1. Nb2Co2InSb in I-42d: DFT (r2SCAN) mean Nb Bader volume 15.6 Å³, mean Co Bader volume 15.2 Å³, mean In Bader volume 20.0 Å³, mean Sb Bader volume 22.4 Å³